Computed values

[MACE-MPA-0 (machine-learned potential)] Sn2Pb2MgS5 in Imm2: conventional cell volume (Z = 2) = 492.2 Å³
[r2SCAN+rVV10] Sc2S3 in R-3m: conventional cell volume (hexagonal axes, 15 atoms) = 337.5 Å³, volume per atom = 22.50 Å³
[PET-OMat-S (machine-learned potential)] NbRhO4 in Cmmm: cell volume V = 138.1 Å³, number of formula units Z = 2
[DFT (r2SCAN)] PbRbCsS3 in P-1: cell volume (12 atoms) = 433.4 Å³
[SG4] HgCdS2 in R-3m: unit cell volume (hexagonal axes) = 313.0 Å³, number of formula units Z = 3
[SevenNet-0 (machine-learned potential)] Ni12CoMn3 in P4/mmm: volume of the conventional unit cell (Z = 1) = 178.6 Å³
[r2SCAN+U] Mn3HgO7 in P-1: cell volume V = 265.1 Å³, number of atoms in the cell = 22
[PET-OMat-S (machine-learned potential)] Fe2ReSi3 in Cmmm: unit cell volume = 172.0 Å³, number of formula units Z = 2
[DFT (r2SCAN)] Pd6Sr2P in C2/m: unit cell volume (18 atoms) = 333.2 Å³, volume per atom = 18.51 Å³
[DFT (r2SCAN)] La2N2S in C2/c: unit cell volume = 383.0 Å³, number of formula units Z = 4
[PET-OMAD-S+D3(BJ) (machine-learned potential)] HfTiO4 in P2/c (remark: doubtful: it relaxed to a cell whose proportions differ from the given one's by over 8%): unit-cell volume = 121.5 Å³, number of atoms in the cell = 12
[DFT (r2SCAN)] Al2Cu9Ca3 in Immm: cell volume V = 480.2 Å³, number of formula units Z = 2, volume per atom = 17.15 Å³
[r2SCAN+rVV10] MgSb2Se4 in R-3m: volume of the conventional unit cell (hexagonal axes, 21 atoms) = 535.1 Å³
[r2SCAN+rVV10] MoWS4 in P-3m1: volume of the conventional unit cell = 434.2 Å³, number of formula units Z = 4
[DFT (r2SCAN)] CuVSi2 in I4/mmm: cell volume V (Z = 4) = 205.4 Å³
[DFT (PBE)] double perovskite InAgCs2Br6 in Fm-3m: conventional cell volume = 1409 Å³, number of formula units Z = 4
[PET-OMat-S (machine-learned potential)] Pb4SnSeTe4 in Imm2: volume of the conventional unit cell (Z = 2) = 678.6 Å³
[PBE+D3] orthorhombic SrSnO3 in Pnma: unit cell volume (20 atoms) = 276.7 Å³
[DFT (PBEsol)] GaCuHf in Pnma: unit cell volume = 187.4 Å³, number of atoms in the cell = 12
[DFT (r2SCAN)] CaUO4 in R-3m: unit cell volume (hexagonal axes, 18 atoms) = 229.0 Å³, volume per atom = 12.72 Å³
[r2SCANh] Mo3Dy2O12 in P-421m: cell volume V (34 atoms) = 567.5 Å³
[PET-OMAD-S (machine-learned potential)] BaZnO2 in Pnma: volume of the unit cell = 256.8 Å³, number of atoms in the cell = 16
[DFT (PBEsol)] Zr3HfCa4Te12 in P-1: cell volume V = 595.0 Å³, number of formula units Z = 1
[DFT (r2SCAN)] NiPtAgCuAl4 in Pmm2: unit-cell volume (Z = 1) = 112.9 Å³
[DFT (r2SCAN)] Mo4Si in Pccm: cell volume = 1186 Å³, number of atoms in the cell = 80
[PET-OMat-S (machine-learned potential)] Sn2NiAuPd in P3m1: unit cell volume (Z = 1) = 94.62 Å³, volume per atom = 18.92 Å³
[hybrid DFT (HSE06)] InAlNi2Ta2 in P-4m2: unit cell volume = 99.16 Å³, number of atoms in the cell = 6
[SevenNet-0 (machine-learned potential)] Nb3Ta2Zr in P4/mmm: unit-cell volume (Z = 1) = 114.2 Å³
[PET-OMAD-S (machine-learned potential)] KSb in P21/c: volume of the conventional unit cell = 595.7 Å³, number of atoms in the cell = 16, volume per atom = 37.23 Å³
[PET-OMat-S (machine-learned potential)] Pb2Ag4S2Te3Se in P1: volume of the conventional unit cell = 374.7 Å³, number of formula units Z = 1, volume per atom = 31.23 Å³
[DFT (r2SCAN)] Eu2O2(CO3) in C2: volume of the conventional unit cell = 207.7 Å³, number of atoms in the cell = 16
[CHGNet 0.3.0 (machine-learned potential)] Ti in Fm-3m: unit cell volume = 69.74 Å³, number of atoms in the cell = 4